DFT results

When amorphous Ge22Sb18Se60 is calculated with r2SCAN+rVV10 (remark: a learned potential made the glass), the density is 4.72 g/cm³. We ran DFT (r2SCAN) on O4 Se1 Zn1 [Cmcm] (at 300 K) and found that its lattice thermal conductivity is 3.3 W/(m K), its isotopically pure lattice thermal conductivity is 3.3 W/(m K), its lattice thermal conductivity in 100 nm grains is 2.7 W/(m K), its lattice thermal diffusivity is 1.3 mm²/s, its isochoric heat capacity is 2.52 MJ/(m³ K) and its heat capacity weighted anharmonic linewidth percent of frequency is 3.5. When C16H9MnO6 [P-1] is calculated with hybrid DFT (HSE06), the computed band gap is 3.54 eV. When R-3m Y2C(0001) on Fd-3m Si(110) is calculated with r2SCAN+rVV10 with HSE06 band edges (remark: this method failed a lab check: a barrier's change between two metals on one substrate), the electron barrier is 0.78 eV and the hole barrier is 0.34 eV.